Simulation summary

Calculations on ZrNbCu2Sn4 (Cm) with PET-OMAD-S (machine-learned potential) yield a unit cell volume of 903.4 Å³ and a number of formula units Z of 6. With HSE, we obtain for Mg2Cd8S6TeSe3 (Pm) a cell volume of 539.7 Å³ and a number of formula units Z of 1. With HSE, we obtain for SrCr2C2 (I4/mmm) a cell volume (10 atoms) of 147.7 Å³. With r2SCAN+rVV10, we obtain for Ti2PbC MAX phase a volume of the conventional unit cell (8 atoms) of 123.3 Å³.